Calculated properties

formula & space group & case & functional & remark & result & measured \\
\hline
cubic ZnO (zinc monoxide) & F$\bar{4}$3m, No. 216 & under uniaxial strain of -2.4% in the [110] direction, other dimensions fixed & DFT (PBEsol) & - & lowest optical phonon at the zone centre (negative if imaginary) 398.1 cm⁻¹ & - \\
orthorhombic MgSe$_4$Sr & I222, No. 23 & - & DFT (r2SCAN) & - & lowest optical phonon at the zone centre (negative if imaginary) 70.88 cm⁻¹; mean electronic relative permittivity 6.715; long-wavelength refractive index (mean over directions) 2.591 & - \\
TeO2 & P212121 & - & DFT (PBEsol) & - & lowest optical phonon at the zone centre (negative if imaginary) 56.38 cm⁻¹; mean lattice thermal conductivity at 300 K 2.238 W/(m K); mean lattice thermal conductivity at 300 K with a single isotope of each element 2.246 W/(m K) & TeO2 (paratellurite, P41212): thermal conductivity 3 W/(m K) (single crystal) \\
triclinic Br$_5$IInNa$_2$Sb & P1, No. 1 & - & DFT (PBEsol) & - & lowest optical phonon at the zone centre (negative if imaginary) 32.55 cm⁻¹; mean electronic relative permittivity 5.284; long-wavelength refractive index (mean over directions) 2.299 & - \\
monoclinic gallium sesquioxide & - & +2% equibiaxial strain in (001), other strain components zero & DFT (PBEsol) & - & lowest optical phonon at the zone centre (negative if imaginary) 105.0 cm⁻¹; mean electronic relative permittivity 4.281; long-wavelength refractive index (mean over directions) 2.069 & unstrained Ga2O3 (C2/m): refractive index 1.93; unstrained Ga2O3 (β, C2/m): electronic permittivity 3.57 \\
tetragonal AlBeSe$_4$Tl & I$\bar{4}$, No. 82 & - & DFT (PBEsol) & - & lowest optical phonon at the zone centre (negative if imaginary) 62.11 cm⁻¹ & - \\
BaNiO2 & Cmcm & applied [001]–[010] shear of +3.6% & DFT (r2SCAN) & - & lowest optical phonon at the zone centre (negative if imaginary) 38.33 cm⁻¹ & - \\
orthorhombic BaS$_2$ (barium disulfide) & Immm, No. 71 & - & DFT (LDA) & - & lowest optical phonon at the zone centre (negative if imaginary) 94.63 cm⁻¹ & - \\
rhombohedral AuMnS$_2$ & R$\bar{3}$m, No. 166 & lattice parameters set to AuCoS$_2$ values & hybrid DFT (HSE06) & doubtful: the cells may be in different spin or electronic states, so their differences needn't come from the stated change & lowest optical phonon at the zone centre (negative if imaginary) 88.48 cm⁻¹ & - \\
orthorhombic MgGeAs$_2$ (magnesium germanium diarsenide) & Pna2$_1$, No. 33 & - & DFT (PBEsol) & - & lowest optical phonon at the zone centre (negative if imaginary) 49.07 cm⁻¹ & - \\
trigonal Br$_6$CsMgSb & P312, No. 149 & pressure: 3 GPa & hybrid DFT (HSE06) & - & lowest optical phonon at the zone centre (negative if imaginary) -26.43 cm⁻¹ & - \\
orthorhombic AuGeSr$_2$ & Amm2, No. 38 & - & DFT (PBEsol) & - & lowest optical phonon at the zone centre (negative if imaginary) 67.81 cm⁻¹; electron-phonon coupling constant λ 0.375; electrons' mean free path at 300 K 5.158 nm & - \\
trigonal Al$_3$AsInN$_3$ & P3m1, No. 156 & - & SevenNet-l3i5 (machine-learned potential) & doubtful: it relaxed to a cell whose proportions differ from the given one's by over 8% & lowest optical phonon at the zone centre (negative if imaginary) 54.60 cm⁻¹ & - \\
tetragonal As$_4$GeMg$_2$Si & I$\bar{4}$, No. 82 & - & WC & - & lowest optical phonon at the zone centre (negative if imaginary) 70.48 cm⁻¹ & - \\
Co2NiSn4 & R-3m & on the lattice of Co2AgSn4 & DFT (r2SCAN) & - & lowest optical phonon at the zone centre (negative if imaginary) 79.86 cm⁻¹ & - \\
tetragonal GaInSe$_2$ & I4/mcm, No. 140 & lattice parameters set to InGaTe$_2$ values & DFT (LDA) & doubtful & lowest optical phonon at the zone centre (negative if imaginary) -45.72 cm⁻¹ & - \\
PbTa2O6 & P4/mmm & - & hybrid DFT (HSE06) & - & lowest optical phonon at the zone centre (negative if imaginary) -59.08 cm⁻¹ & - \\
trigonal As$_3$Ga$_2$In$_2$Sb & P3m1, No. 156 & ε$_{biax}$ = +0.5% in the (0001) plane & DFT (r2SCAN) & - & lowest optical phonon at the zone centre (negative if imaginary) 31.02 cm⁻¹ & - \\
tetragonal BaSe$_5$Y$_2$Zn & I4/mcm, No. 140 & lattice parameters set to BaLa$_2$ZnSe$_5$ values & DFT (PBEsol) & - & lowest optical phonon at the zone centre (negative if imaginary) 38.73 cm⁻¹ & - \\
La4O & Pm-3m & -1.6% biaxial strain in the (110) plane & hybrid DFT (HSE06) & - & lowest optical phonon at the zone centre (negative if imaginary) 70.77 cm⁻¹ & - \\
tetragonal Cu$_2$Ti$_3$W & P4/mmm, No. 123 & - & DFT (PBEsol) & - & lowest optical phonon at the zone centre (negative if imaginary) 101.3 cm⁻¹ & - \\
orthorhombic CuLaY & Cmcm, No. 63 & - & DFT (PBEsol) & - & lowest optical phonon at the zone centre (negative if imaginary) 56.10 cm⁻¹ & - \\
MgCd5Se2Te4 & P3m1 & - & DFT (PBEsol) & - & lowest optical phonon at the zone centre (negative if imaginary) 17.92 cm⁻¹; mean lattice thermal conductivity at 300 K 3.333 W/(m K); lattice thermal conductivity across the c axis at 300 K 3.585 W/(m K); mean lattice thermal conductivity at 300 K with a single isotope of each element 3.378 W/(m K) & - \\
orthorhombic Ge$_5$Sn & Imm2, No. 44 & +4.5% equibiaxial strain in (010), other strain components zero & GFN1-xTB (tight binding) & - & lowest optical phonon at the zone centre (negative if imaginary) 60.98 cm⁻¹ & - \\